Calculated properties

HfO2, Ca migration by the interstitial mechanism, polar orthorhombic, charge +2 by RPA+ on r2SCAN's orbitals (remark: r2SCAN's barrier changed by +0.47 eV from the smaller supercell to the larger, so it may not be converged in the cell's size; this method missed its lab check) → migration barrier along [0 0 1] 2.24 eV